r2SCAN run on B2 RhGd finished: magnetic moment = 6.95 μB/formula unit
AM05 run on Hf3TaMn4 (P4/mmm) (remark: doubtful: the run may have ended in a false, metastable or unconverged electronic or spin state) finished: magnetic moment = 0.02 μB/formula unit
PBE run on NiCsP3O9 (No. 146) (remark: other calculations of this phase find no net moment) finished: magnetic moment = 2.00 μB/formula unit
r2SCAN+U run on Cr2Ho2O7 (No. 1) (remark: 4f moments left out) finished: magnetic moment = 4.00 μB/formula unit
PBE run on CoFe3B2 (No. 42) finished: magnetic moment = 6.37 μB/formula unit
PBEsol run on B2 CdNd (remark: 4f moments left out) finished: magnetic moment = 0.00 μB/formula unit
r2SCAN+U run on CrCeF5 (No. 15) finished: magnetic moment = 5.00 μB/formula unit
r2SCAN run on AlReSc (No. 74) finished: magnetic moment = 0.00 μB/formula unit